Task: estimate the HSE06 result for a tin dopant on an indium site (Sn(In)) in Al3B2InP6 (P1, No. 1) (1 in 4).
Answer: theoretical widest gap near the Fermi level 1.212 eV and theoretical gap between filled and empty levels 0.000 eV

Q: What does r2SCAN+U give for FeGaO6Te (P-31c, No. 163)?
A: The mean Bader charge (Fe) is 2.03 e, the mean Bader charge (Ga) is 2.02 e, the mean Bader charge (Te) is 3.44 e and the mean Bader charge (O) is -1.25 e.

Task: estimate the r2SCAN result for Ag2Au8Sn (C2/m).
Answer: elastic constant (C44) 25.8 GPa, elastic constant (C55) 14.3 GPa, elastic constant (C66) 30.1 GPa, elastic constant (C15) -3.7 GPa, elastic constant (C25) 0.9 GPa and elastic constant (C35) 7.1 GPa

Task: estimate the r2SCAN result for Pd6PtZn (Fm-3m, No. 225).
Answer: volume 14.7 Å³/atom

Task: estimate the r2SCAN with HSE06 band edges result for an iron dopant on a hafnium site (Fe(Hf)) in HfS2 (Fd-3m, No. 227) (remark: further charges may be stable).
Answer: transition level above valence band (+3/+1) 0.10 eV, transition level below conduction band (+3/+1) 1.33 eV, transition level above valence band (+1/0) 0.44 eV, transition level below conduction band (+1/0) 0.99 eV, transition level above valence band (0/-1) 0.56 eV and transition level below conduction band (0/-1) 0.87 eV

Task: estimate the r2SCANh result for Mg16S8Se15TeZn8 (P1, No. 1).
Answer: theoretical band gap 3.63 eV

Q: What does r2SCAN with HSE06 band edges give for a tin dopant on a bismuth site (Sn(Bi)) in BiO6VZn2 (P-1, No. 2) (in the growth that favours it most) (remark: further charges may be stable)?
A: The formation energy with Fermi level at valence band top (charge +1) is -0.84 eV, the formation energy with Fermi level at valence band top (charge 0) is 1.53 eV and the formation energy with Fermi level at valence band top (charge -1) is 3.80 eV.

Q: What does r2SCAN give for AgF2O2Ta (P2_1/m, No. 11)?
A: The mean Bader basin volume (Ag) is 18.8 Å³, the mean Bader basin volume (Ta) is 9.5 Å³, the mean Bader basin volume (O) is 14.5 Å³ and the mean Bader basin volume (F) is 14.4 Å³.

Q: What does r2SCAN + SOC give for AuBiOS (C2/m, No. 12) (remark: The undoped crystal's own electrons and holes change the coefficient by 10 μV/K or more up to 10²⁰ per cm³ at 300 K, up to 10²⁰ at 600 K and up to 10²⁰ at 900 K, and the second set's often at heavier doping and lower temperature too. Those values hang on the overlap, and on giving electrons and holes the same relaxation time. r2SCAN can close a real gap. HSE06 gives these bands a gap of 0.03 eV)?
A: The undoped conductivity over relaxation time (third, 300 K) is 3.2 ×10¹⁸ per Ω m s, the undoped conductivity over relaxation time (third, 600 K) is 3.9 ×10¹⁸ per Ω m s and the undoped conductivity over relaxation time (third, 900 K) is 4.8 ×10¹⁸ per Ω m s.

Q: What does r2SCAN give for Mo2O7Rb2 (P-1, No. 2)?
A: The hole mass (at 18° from [1−1−1]) is 6.5 m_e, the hole mass (at 7° from [110]) is 26 m_e and the hole mass (at 17° from [1−11]) is 46 m_e.

Q: What does r2SCAN shifted to the HSE06 gap give for CLa2N2O2 (P6_3/mmc, No. 194)?
A: The refractive index at long wavelengths is 1.96, the electronic permittivity is 3.85, the refractive index at 589 nm is 2.00, the birefringence at long wavelengths is 0.298, the birefringence at 589 nm is 0.328 and the Abbe number is 33.

Task: estimate the r2SCAN+rVV10 result for Cl6LiThTl (P-31c, No. 163).
Answer: energy above hull 64 meV/atom, cohesive energy 4.16 eV/atom, density 3.99 g/cm³ and formation energy with spin-orbit coupling -2.120 eV/atom